Computed values

* NiW–amorphous HfO$_2$ interface: r²SCAN (remark: a learned potential made the glass; this method failed a lab check: effective work function on HfO₂) metal gate effective work function 4.103 eV
* crystalline AgRe on amorphous HfO2: r²SCAN (remark: a learned potential made the glass; this method failed its lab check) metal gate effective work function 4.221 eV
* Ni$_3$Ti–amorphous HfO$_2$ interface: r²SCAN (remark: a learned potential made the glass; this method failed a lab check: effective work function on HfO₂) metal gate effective work function 4.089 eV
* Bi$_3$Cu–amorphous ZrO$_2$ interface: r²SCAN (remark: a learned potential made the glass; this method failed a lab check: effective work function on HfO₂) metal gate effective work function 4.37 eV
* crystalline Cu$_3$Ni–amorphous ZrO$_2$ interface, with 2 interfacial O atoms per nm²: r²SCAN (remark: a learned potential made the glass; this method failed its lab check) metal gate effective work function 4.947 eV
* Ta$_3$W–amorphous HfSiO$_4$ interface: r²SCAN (remark: a learned potential made the glass; this method failed a lab check: effective work function on HfO₂) metal gate effective work function 4.20 eV
* crystalline TiWC$_2$–amorphous HfO$_2$ interface, with 7 interfacial O atoms per nm²: r²SCAN (remark: a learned potential made the glass; this method failed its lab check) metal gate effective work function 4.185 eV
* crystalline Ag on amorphous HfSiO4: r²SCAN (remark: a learned potential made the glass; this method failed its lab check) metal gate effective work function 4.436 eV